Simulation summary

Calculations on Ba2InGaBi2 (space group Pm) with PET-MAD-S 1.6 (machine-learned potential) yield a conventional cell volume of 214.8 Å³, a number of atoms in the cell of 6 and a volume per atom of 35.81 Å³.
With GGA-PBEsol, we obtain for GeSnC3 (space group Imm2) (remark: doubtful: it relaxed to a cell whose proportions differ from the given one's by over 8%) a cell volume V (20 atoms) of 239.8 Å³.
With r²SCAN, we obtain for Sc2RhPd (space group Fm-3m) a volume of the unit cell (Z = 4) of 275.1 Å³ and a volume per atom of 17.20 Å³.
Calculations on ZrTi2Zn3 (space group P4/mmm) with GGA-PBEsol yield a volume of the conventional unit cell of 94.94 Å³ and a number of atoms in the cell of 6.